First-principles data

## monoclinic lanthanum silver silicide (La₃Ag₂Si₄) (C2/m)
r²SCAN results
conventional cell volume (18 atoms): 414.7 Å³

## orthorhombic BaRhSiGe₂ (Fmm2)
HSE results
conventional cell volume (Z = 4): 406.3 Å³

## chalcopyrite ZnSiP₂ (I-42d)
HSE results
conventional cell volume: 305.4 Å³
number of atoms in the cell: 16

## CO2 (Cmce)
r²SCAN+rVV10 results
remark: doubtful
conventional cell volume (12 atoms): 161.6 Å³

## cubic Ti₃BPb (Pm-3m)
PET-OMAD-S (machine-learned potential) results
conventional cell volume: 80.26 Å³
number of atoms in the cell: 5

## ZrO2 (C2/m)
GGA-PBEsol results
conventional cell volume: 353.2 Å³
number of formula units Z: 8
volume per atom: 14.72 Å³

## monoclinic lithium copper chloride (Li₄CuCl₅) (P2/c)
r²SCAN results
conventional cell volume: 355.8 Å³
number of formula units Z: 2

## orthorhombic V₃Rh₂ intermetallic (Fmmm)
MACE-MPA-0 (machine-learned potential) results
conventional cell volume: 275.3 Å³
number of formula units Z: 4

## Ga4As3Sb (Amm2)
PET-MAD-S 1.6 (machine-learned potential) results
conventional cell volume: 389.1 Å³
number of atoms in the cell: 16

## trigonal InGaAsSb (P3m1)
DFT-LDA results
conventional cell volume: 112.6 Å³
number of formula units Z: 1

## CdZrCSe (P3m1)
PBE+D2 results
conventional cell volume (Z = 1): 88.39 Å³

## Ta2O5 (Pbam)
MACE-MPA-0 (machine-learned potential) results
conventional cell volume: 243.2 Å³
number of formula units Z: 2
volume per atom: 17.37 Å³

## hexagonal Zr₃Ti₃Sn₂Ga intermetallic (P-62m)
r²SCAN+SOC results
conventional cell volume: 181.1 Å³
number of atoms in the cell: 9

## orthorhombic cesium samarium cadmium selenide (CsSmCdSe₃) (Cmcm)
vdW-DF3-opt2 results
conventional cell volume: 756.5 Å³
number of atoms in the cell: 24
volume per atom: 31.52 Å³

## hexagonal Mn₃Ge
HSE results
conventional cell volume (Z = 2): 130.2 Å³

## Sc3MgIn4 (I4/mmm)
r²SCAN results
conventional cell volume (Z = 2): 353.9 Å³

## tetragonal Au₄NI (I-4m2)
GGA-PBEsol results
conventional cell volume: 229.4 Å³
number of atoms in the cell: 12
volume per atom: 19.12 Å³

## orthorhombic lead mercury sulfide (PbHgS₂) (Amm2)
rev-vdW-DF2 results
conventional cell volume (Z = 2): 198.0 Å³
volume per atom: 24.75 Å³

## cubic sodium iridium silicide (Na₃Ir₄Si₄) (I-43m)
GGA-PBE results
conventional cell volume: 405.9 Å³
number of formula units Z: 2

## orthorhombic HfGaAl intermetallic (Imma)
GGA-PBEsol results
conventional cell volume: 198.4 Å³
number of atoms in the cell: 12
volume per atom: 16.53 Å³

## orthorhombic titanium vanadium silicide (TiVSi₄) (F222)
PET-OMat-S (machine-learned potential) results
conventional cell volume: 323.3 Å³
number of atoms in the cell: 24
volume per atom: 13.47 Å³

## tetragonal EuBi₃ intermetallic (P4/mmm)
GGA-PBEsol results
conventional cell volume: 119.2 Å³
number of atoms in the cell: 4
volume per atom: 29.81 Å³

## MgBeSi2As4 (I-4)
r²SCAN results
conventional cell volume (Z = 2): 338.4 Å³

## monoclinic indium gallium aluminum antimonide (In₃Ga₂AlSb₆) (Pm)
SevenNet-0 (machine-learned potential) results
conventional cell volume: 399.1 Å³
number of formula units Z: 1